Calculated properties

crystal	symmetry	system	method	result
SnP₄O₁₁(110)	Cmce	top layer O (out of PO₂), then PO (out of PO₂) and PO₂	r2SCAN meta-GGA	outward relaxation of surface O atoms relative to the slab center 0.00 Å
La₂MgCu₂(100)	P4/mbm	top layer a half layer of Mg, then Cu	r2SCAN meta-GGA	outward relaxation of surface Mg atoms relative to the slab center -0.29 Å
BaPb₂(CO₃)₂F₂(011̄2)	R3̄m	top layer F, then PbO and C	r2SCAN+rVV10	outward relaxation of surface F atoms relative to the slab center -0.53 Å
sulvanite Cu₃NbS₄(110)	P4̄3m	top layer a half layer of Cu₂S₂, then CuNbS₂	r2SCAN meta-GGA	outward relaxation of surface S atoms relative to the slab center 0.00 Å; outward relaxation of surface Cu atoms relative to the slab center -0.40 Å